DFT results

Q: What does r2SCAN+rVV10 give for C18H16N4Pt in C2/c, No. 15?
A: The hole effective mass along the c axis is 1.3 m0 and the hole effective mass along [010] is 32 m0.

Task: estimate the r²SCAN result for sodium strontium vanadium oxide (Na2SrV4O12) in P4/nbm, No. 125.
Answer: main Raman peak position 986 1/cm, % of total integrated Raman intensity in the dominant peak 28, scattering efficiency of the strongest Raman-active phonon 300 ×10⁻⁹ per cm per sr, summed Raman efficiency ΣS_i (all peaks) 1100 ×10⁻⁹ per cm per sr and mean ε_∞ 3.28

Q: What does a hydrogen-like model (on r2SCAN+rVV10's band mass) give for a substitutional Cd impurity at the In site (CdIn) in wurtzite InSb (remark: a hydrogen-like estimate)?
A: The min(E_T − E_V, E_C − E_T) for the deepest defect level is 0.03 eV and the Cd acceptor level above the valence band maximum is 0.03 eV.

Q: What does r²SCAN give for the (100) surface of Ba2PtZn2 in C2/m (ending in Ba over Zn, Pt and Zn)?
A: The isotropic surface stress f (tensile positive) is 0.1 N/m.